Calculations on CaNbB4 [P6/mmm] with PBEsol+DMFT yield a largest local d moment surviving at long times in the paramagnet of 0.061 Bohr magnetons, a max. instantaneous d moment of 1.670 Bohr magnetons and a mass enhancement m*/m of 1.031.
With PBEsol+DMFT, we obtain for Pd2Ni [No. 139] (+1% strain applied along the [001] axis) a largest local d moment surviving at long times in the paramagnet of 0.739 Bohr magnetons and a max. instantaneous d moment of 1.064 Bohr magnetons.
Calculations on a Co-on-Cr substitution in LaCr2P2 [No. 139] (on 1 of 10 sublattice sites) with PBEsol+DMFT yield a largest local d moment surviving at long times in the paramagnet of 1.094 Bohr magnetons and a max. instantaneous d moment of 2.233 Bohr magnetons.
With PBEsol+DMFT, we obtain for Ti2NiAl9 [No. 2] a largest local d moment surviving at long times in the paramagnet of 0.171 Bohr magnetons, a max. instantaneous d moment of 1.686 Bohr magnetons and a mass enhancement m*/m of 1.122.
Calculations on the (11-20) surface of KCrO2 (potassium chromite) [No. 194] (6.1 Å slab) with PBEsol+DMFT (remark: not the ground state) yield a largest local d moment surviving at long times in the paramagnet of 2.912 Bohr magnetons and a max. instantaneous d moment of 3.052 Bohr magnetons.
Calculations on the (100) surface of Mn4GaAl [No. 65] (3.9 Å slab) with PBEsol+DMFT (remark: doubtful: the result may owe much to the strain of another method's geometry) yield a largest local d moment surviving at long times in the paramagnet of 3.323 Bohr magnetons and a max. instantaneous d moment of 3.529 Bohr magnetons.
With PBEsol+DMFT, we obtain for NiPt3 [P4/mmm] (remark: not the ground state) a largest local d moment surviving at long times in the paramagnet of 0.327 Bohr magnetons, a max. instantaneous d moment of 1.061 Bohr magnetons and a mass enhancement m*/m of 1.297.
Calculations on the (001) surface of MnSbTe [No. 14] (5.9 Å slab) with PBEsol+DMFT yield a largest local d moment surviving at long times in the paramagnet of 3.203 Bohr magnetons and a max. instantaneous d moment of 3.420 Bohr magnetons.
Calculations on Pt6FeCo5 [Immm] with PBEsol+DMFT yield a largest local d moment surviving at long times in the paramagnet of 2.723 Bohr magnetons and a max. instantaneous d moment of 2.905 Bohr magnetons.
Calculations on PtNi6Zn2 [C2/m] with PBEsol+DMFT yield a largest local d moment surviving at long times in the paramagnet of 0.250 Bohr magnetons, a max. instantaneous d moment of 1.002 Bohr magnetons and a mass enhancement m*/m of 2.002.
Calculations on Os2Co3Ge [No. 164] (lattice fixed to that of Fe2Co3Ge) with PBEsol+DMFT yield a largest local d moment surviving at long times in the paramagnet of 0.295 Bohr magnetons, a max. instantaneous d moment of 1.423 Bohr magnetons and a mass enhancement m*/m of 1.358.
Calculations on Hf2NbMn3 [R-3m] with PBEsol+DMFT yield a largest local d moment surviving at long times in the paramagnet of 1.127 Bohr magnetons, a max. instantaneous d moment of 2.350 Bohr magnetons and a mass enhancement m*/m of 2.249.